Simulation summary

1. FeVO3 (R3c): r2SCANh total magnetic moment per formula unit 0.00 μB
2. YMgIn3SnN6 (P3, #143): r2SCAN meta-GGA magnetic moment 0.00 μB/formula unit
3. sodium aluminum hydride (NaAlH4) (Cmcm, #63): r2SCAN meta-GGA magnetic moment per formula unit 0.00 μB
4. intermetallic MnCo3PtNi3 (P-4m2, #115): DFT (PBE) (remark: another spin order may be lower) total magnetic moment 9.33 μB per formula unit
5. Na3LiP2O7 (C222_1, #20): r2SCAN+rVV10 magnetic moment 0.00 μB/formula unit
6. intermetallic PmMgAg2 (Fm-3m, #225): r2SCAN meta-GGA (remark: 4f moments left out) total magnetic moment per formula unit 0.00 μB
7. Ni3P-type Ta3Ge: r2SCAN meta-GGA magnetic moment per formula unit 0.00 μB
8. ThO(TeO3) (P2_1/m, #11): r2SCANh magnetic moment 0.00 μB/formula unit
9. cobalt magnesium oxide (CoMg4O5) (Immm, #71): DFT (PBE) (remark: another spin order may be lower) total spin moment 3.00 μB/formula unit
10. PtSiS (P213): r2SCANh net magnetic moment 0.00 μB/formula unit
11. CoP2I6 (C2/c, #15): r2SCAN+U+rVV10 net magnetic moment 0.00 μB/formula unit
12. gadolinium copper tungsten oxide (GdCuW2O8) (P-1, #2): r2SCAN meta-GGA total spin moment 7.00 μB/formula unit
13. strontium zinc arsenide (Sr2ZnAs2) (Ibam, #72): r2SCAN meta-GGA total spin moment per formula unit 0.00 μB
14. LaReN2 (P4/mmm): r2SCAN meta-GGA magnetic moment 0.00 μB/formula unit
15. LaTeI (Pnma, #62): r2SCAN+rVV10 net moment 0.00 μB/formula unit
16. nickel tantalum oxide (NiTa2O6) (P-1, #2): DFT (PBEsol) total spin moment per formula unit 2.00 μB
17. magnesium gallium germanide (MgGaGe) (P4/nmm, #129): r2SCAN meta-GGA magnetic moment per formula unit 0.00 μB
18. sodium titanium oxide (Na2TiO3) (Cmc2_1, #36): r2SCAN meta-GGA magnetic moment 0.00 μB/formula unit
19. intermetallic Fe3Co3Ga2 (Pmmm, #47): OFR2 magnetic moment 11.08 μB/formula unit
20. AgNbSe2 (P63/mmc): r2SCAN meta-GGA total spin moment 0.00 μB per formula unit
21. zinc aluminum phosphide (ZnAl2P4) (P2_1/c, #14): r2SCAN meta-GGA magnetic moment per formula unit 0.00 μB
22. Ba2CaOsO6 (I4/m): SCAN+rVV10 (remark: not the ground state) net magnetic moment 2.0 μB/formula unit
23. sodium copper iron sulfide (NaCuFe2S4) (P2_1/m, #11): r2SCAN meta-GGA magnetic moment 0.00 μB per formula unit
24. β-CdP2: r2SCAN meta-GGA total spin moment 0.00 μB per formula unit
25. vanadium tungsten oxide (VWO4) (Pbcn, #60): r2SCAN meta-GGA (remark: the magnetic order is undecided) magnetic moment 0.00 μB per formula unit
26. GeV2S4Se2 (P-3m1, #164): rVV10+SOC (remark: another spin order may be lower) total magnetic moment 1.87 μB per formula unit
27. plutonium nickel carbide (PuNiC2) (Amm2, #38): HSE06 hybrid DFT (remark: other calculations of this phase find no net moment) magnetic moment per formula unit 5.33 μB
28. neodymium protactinium oxide (NdPa2O6) (P-3m1, #164): HSE06 hybrid DFT (remark: 4f moments left out; the magnetic order is undecided) total spin moment 1.00 μB/formula unit
29. scandium titanium oxide (Sc2TiO5) (P1, #1): r2SCAN meta-GGA total magnetic moment per formula unit 0.00 μB
30. tungsten ruthenium silicide (W2RuSi3) (P1, #1): r2SCAN meta-GGA magnetic moment 0.00 μB/formula unit
31. TaCo2 (Fd-3m): r2SCAN meta-GGA total magnetic moment per formula unit 3.03 μB
32. CsYSc2Te4 (R-3m): r2SCAN meta-GGA magnetic moment per formula unit 0.00 μB